{"formula": "In₄Ga₃P₅As₂", "sg": "R3m", "xc": "r²SCAN", "volume of the conventional unit cell (hexagonal axes, Z = 3) [Å³]": 825.2}